Calculated properties

Compound	Method	Result
Ta4N5(100) on top of CaB2O4(101)	r²SCAN+rVV10	shortest film–substrate distance 2.05 angstrom; dipole potential step across the interface 0.50 eV
CoPt(100) on top of hexagonal BN(0001)	r²SCAN+rVV10	shortest film–substrate distance 2.50 angstrom; dipole potential step across the interface 1.35 eV
I41md NbAs(001) on Fm-3m Ag(111)	r²SCAN+rVV10	shortest film–substrate distance 2.79 angstrom
TaAs(001) on top of Ag(111)	r²SCAN+rVV10	shortest film–substrate distance 2.76 angstrom
P42/mnm MoO2(100) on P63mc CdSe(10-10)	r²SCAN+rVV10	shortest film–substrate distance 2.25 angstrom; dipole potential step across the interface 0.720 eV
Fd-3m TiW(100) [bcc (100)] on P4/nbm BaAl2Te4(100)	r²SCAN+rVV10	shortest film–substrate distance 2.76 angstrom; dipole potential step across the interface 0.0256 eV
CdF2(111) on top of Si(111)	r²SCAN+rVV10	shortest film–substrate distance 1.68 angstrom
K(110) on top of Sc2Se3(001)	r²SCAN+rVV10	shortest film–substrate distance 3.17 angstrom; dipole potential step across the interface -1.99 eV